Simulation summary

At the DFT (r2SCAN) level, WRh4Zn3 in P4/mmm shows an unscreened Drude plasma frequency ħω_p of 3.42 eV, a minimum unscreened ħω_p over polarizations of 3.20 eV, a first (lowest) plasmon energy of 14.44 eV, a solar energy absorption of an opaque layer of 44 %, a visible light transmission (VLT) through a 10 nm film of 14 % and a width of the energy range where the principal components of Re ε differ in sign of 0.00 eV. At the DFT (r2SCAN) level, Y8C3OS3 in R-3m shows a reflectance at 450 nm of 31 %, a reflectance at 550 nm of 31 %, a reflectance at 633 nm of 29 % and a reflectance at 650 nm of 28 %.